DFT (LDA) gives InS (indium(II) sulfide) (Pnnm) (remark: doubtful: it relaxed to a cell whose proportions differ from the given one's by over 8%) a median optical transition energy of 3.737 eV.
r²SCAN+D3(BJ) gives SeO2 (selenious anhydride) (Pmc21) (biaxial ε∥ = +0.75%, (100) plane) a median optical transition energy of 7.236 eV, an elastic strain energy of -0.008 meV/atom and a mean biaxial stress (tension positive) of 0.431 GPa.